DFT results

crystal	space group	case	functional	remark	result
SiP2N4S	Pnma	-	r²SCAN+rVV10	-	total magnetic moment per atom 0.0 μB per atom
IrLiK3O4	C2/c	-	r²SCAN	-	C44 16.4 GPa; C55 30.5 GPa; C66 12.4 GPa; C15 15.2 GPa; C25 -10.4 GPa; C35 1.4 GPa
C2H6Cd	P21/c	-	rVV10	-	electron band mass 0.87 mₑ
ε-Cu15Si4 (110)/cubic RuSi (110)	-	-	r²SCAN+rVV10	-	shortest interfacial contact distance 2.21 Å; interface dipole potential -0.75 eV
Co2Pd2Ni	I4mm	(110) surface, 5.5 Å film	PBEsol	-	total magnetic moment per atom 1.0 μB per atom
Pt2Rh3Ni3	Pmmm	-	r²SCAN	-	DOS(EF) 1.04 per eV per atom
TiZrTe	Pnma	-	r²SCAN	-	ε″ (interband, 3 eV) 13; ε″ (interband, 5 eV) 7.5
orthorhombic BaPd (010)/cubic FeSi (100)	-	-	r²SCAN+rVV10	this method failed a lab check: work of separation	work of separation 1.86 J/m^2